- AlSiO<sub>3</sub> in P-31m: rMS-RPBEl unit-cell volume (10 atoms) 115.8 Å³, volume per atom 11.58 Å³